Simulation summary

formula & space group & method & result \\
\hline
Nb$_{3}$Al$_{3}$C$_{5}$ (niobium aluminum carbide) & P6$_{3}$/mmc, #194 & DFT (PBEsol) & cell volume (Z = 2) 243.4 Å³ \\
Rb$_{2}$AgTeH & P4/mmm, #123 & DFT-LDA & cell volume V 136.2 Å³; number of atoms in the cell 5 \\
ScTaCl$_{8}$ (scandium tantalum chloride) & P2, #3 & optB88-vdW & volume of the unit cell 259.9 Å³; number of formula units Z 1; volume per atom 25.99 Å³ \\
Bi & P6$_{3}$/mmc, #194 & DFT (PBEsol) & unit cell volume 60.05 Å³; number of atoms in the cell 2; volume per atom 30.02 Å³ \\